* Al4 As5 Ga1 in Imm2, +1% uniaxial strain parallel to [001]: DFT (LDA) longest Al–X distance (X = first-shell neighbor) 2.447 Å, mean lateral strain ε_lat -0.328 %